First-principles data

We ran EAM (force field) on AuAg (R-3m, #166) and found that its unit cell volume (hexagonal axes, Z = 3) is 100.6 Å³. When Tl3La3ZrS8 (R-3m, #166) is calculated with r²SCAN+rVV10, the volume of the conventional unit cell (hexagonal axes) is 1318 Å³ and the number of formula units Z is 3. When Tl2Si2O5 (Fm-3m, #225) is calculated with HSE06 hybrid DFT, the cell volume V (Z = 16) is 3069 Å³. We ran MACE-MPA-0 (machine-learned potential) on Cs2InCrCl6 (Fm-3m, #225) (remark: not the ground state) and found that its cell volume (Z = 4) is 1268 Å³.